Compound & Space group & Case & Functional & Sb IS vs. InSb [mm/s] & Mössbauer quadrupole coupling of antimony [mm/s] & zz component of the Sb electric-field-gradient tensor in its principal axis system [×10²¹ V/m²] & EFG asymmetry (Sb) \\
\hline
La$_6$Ir$_3$Sb & No. 11 & Sb-121 Mossbauer data & r²SCAN & 1.09 & -2.25 & 5.13 & 0.50 \\
CsRb$_2$Sb$_2$Br$_9$ & No. 164 & Sb-121 Mossbauer data & r2SCAN+rVV10 & -8.66 & 1.75 & -3.99 & 0.00 \\
Hf2Zr3Sb3 & P63/mcm & 121Sb Mössbauer spectrum & r²SCAN & 2.29 & -2.98 & 6.79 & 0.45 \\
Bi$_2$MoSbO$_8$ & No. 65 & Sb-121 Mossbauer data & r²SCAN & 6.58 & -3.39 & 7.74 & 0.76 \\
Hf2Ti3Sb2 & C2/m & 121Sb Mössbauer spectrum & r²SCAN & 2.14 & -3.73 & 8.50 & 0.38 \\
Ca$_5$Sb$_2$P & No. 62 & Sb-121 Mossbauer data & r2SCAN+rVV10 & 1.60 & -1.59 & 3.62 & 0.91 \\
Tl$_4$Bi$_3$SbSe$_8$ & No. 166 & Sb-121 Mossbauer data & r2SCAN+rVV10 & -7.91 & 0.17 & -0.38 & 0.00 \\
AgSb$_2$O$_6$ & No. 12 & Sb-121 Mossbauer data & r²SCAN & 7.77 & -2.90 & 6.62 & 0.89 \\